First-principles data

formula  space group  theory  result
Ce3ZrO8  C2/m  SevenNet-l3i5 (machine-learned potential)  cell volume V (Z = 2) 312.6 Å³
SrNiBN  P4/nmm  DFT-r2SCAN  unit cell volume 105.2 Å³; number of atoms in the cell 8
Ni2CuAu5  P2/m  EAM (force field)  conventional cell volume (8 atoms) 120.5 Å³; volume per atom 15.06 Å³
U2CS  C2/m  DFT-r2SCAN  unit-cell volume 149.7 Å³; number of atoms in the cell 8
Al2Ge2O7  C2/m  DFT-r2SCAN  volume of the conventional unit cell (Z = 2) 235.0 Å³
LaPd6Te2  I4mm  DFT-r2SCAN  unit-cell volume (18 atoms) 367.1 Å³
delta-HAlO2  Pmn2_1  r2SCAN+rVV10  cell volume 55.70 Å³; number of formula units Z 2
Sr2TiVO6  P4/mmm  SevenNet-l3i5 (machine-learned potential)  volume of the conventional unit cell 121.1 Å³; number of formula units Z 1; volume per atom 12.11 Å³